Calculated properties

- Na₅(CN₂)₃ in Im3̄m, No. 229: DFT (r2SCAN) convex hull distance ΔE_hull 70 meV atom⁻¹, cohesive energy (E_coh) 4.52 eV atom⁻¹, Fermi-level density of states 0.36 per eV per atom, band-structure Sommerfeld coefficient γ_band 11.9 mJ/(mol K²), D_calc 2.12 g/cm^3
- ZrVN in P3m1: PBEsol+DMFT Sommerfeld constant 4.182 mJ/(mol K²)
- Sc6Ni2N in P21/c: DFT (r2SCAN) convex hull distance ΔE_hull 21 meV atom⁻¹, cohesive energy (E_coh) 4.95 eV atom⁻¹, Fermi-level density of states 1.06 per eV per atom, band-structure Sommerfeld coefficient γ_band 22.50 mJ/(mol K²), D_calc 4.12 g/cm^3
- La6AuSn2 in P-62m: DFT (r2SCAN) convex hull distance ΔE_hull 14 meV atom⁻¹, cohesive energy (E_coh) 4.42 eV atom⁻¹, Fermi-level density of states 0.73 per eV per atom, band-structure Sommerfeld coefficient γ_band 15.39 mJ/(mol K²), D_calc 7.06 g/cm^3, formation energy E_f calculated with spin–orbit coupling (SOC) -0.709 eV atom⁻¹
- Rh₂Cu₂Zn in R3̄m, No. 166: PBEsol+DMFT Sommerfeld constant 11.000 mJ/(mol K²)
- Sr₂Mg₃In₂ in C2/m, No. 12: DFT (r2SCAN) convex hull distance ΔE_hull 49 meV atom⁻¹, cohesive energy (E_coh) 2.25 eV atom⁻¹, Fermi-level density of states 0.50 per eV per atom, band-structure Sommerfeld coefficient γ_band 8.19 mJ/(mol K²), D_calc 3.81 g/cm^3
- CeMnAl₂ in Cmcm, No. 63: DFT (r2SCAN) convex hull distance ΔE_hull 39 meV atom⁻¹, cohesive energy (E_coh) 3.95 eV atom⁻¹, Fermi-level density of states 0.26 per eV per atom, band-structure Sommerfeld coefficient γ_band 2.44 mJ/(mol K²), D_calc 5.69 g/cm^3
- LaYIrO₅ in P4/m, No. 83: PET-OMat, harmonic, on a structure that the potential relaxed and DFT didn't upper-to-lower edge frequency ratio of the lowest phonon band gap (machine-learning potential, 1 if no gap) 1.05, vibrational zero-point energy calculated with a machine learning force field 55.3 meV atom⁻¹, MLIP vibrational entropy S_vib at 298 K 186.4 J/(mol K)
- ScPdGa in P6₃/mmc, No. 194: PBEsol+DMFT Sommerfeld constant 3.153 mJ/(mol K²)
- Sr3Ca2Ga2 in C2/m: DFT (r2SCAN) convex hull distance ΔE_hull 43 meV atom⁻¹, cohesive energy (E_coh) 2.46 eV atom⁻¹, Fermi-level density of states 0.62 per eV per atom, band-structure Sommerfeld coefficient γ_band 10.15 mJ/(mol K²), D_calc 3.07 g/cm^3
- GdNbO₄ in P2/c, No. 13: DFT (r2SCAN) vibrational contribution to the entropy at 50 K 7.2 J/(mol K), vibrational contribution to the entropy at 100 K 28.2 J/(mol K), vibrational contribution to the entropy at 200 K 76.8 J/(mol K), vibrational contribution to the entropy at 298 K 118.2 J/(mol K), vibrational contribution to the entropy at 600 K 207.6 J/(mol K), vibrational contribution to the entropy at 1000 K 280.2 J/(mol K)
- SrRuSi₃ in I4mm, No. 107: PBEsol+DMFT Sommerfeld constant 5.135 mJ/(mol K²)